1. EuZn₂As₂ (P3̄m1, trigonal): DFT (r2SCAN) net moment 6.99 μB/formula unit
2. Am(BH₄)₂ (Fdd2, orthorhombic): DFT (r2SCAN) net moment 7.00 μB/formula unit
3. LiCoP2Se6 (R3): r²SCAN+rVV10 net moment 0.00 μB/formula unit
4. Lu3Mg2N4 (R-3m): DFT (PBEsol) net moment 0.00 μB/formula unit